Ga2AlBSb4 (space group P-42m) by HSE06 hybrid DFT -> cell volume V 207.7 Å³, number of atoms in the cell 8, volume per atom 25.97 Å³
CuMnGaO4 (space group P4122) by r2SCAN+U -> cell volume V 288.4 Å³, number of atoms in the cell 28
Ba2MgS2Cl2 (space group I4/mmm) by DFT (PBEsol) -> cell volume V (14 atoms) 376.4 Å³, volume per atom 26.88 Å³
C2H9B3Cl2N4 (space group P-1) by r2SCAN+rVV10 -> cell volume V 840.8 Å³, number of formula units Z 4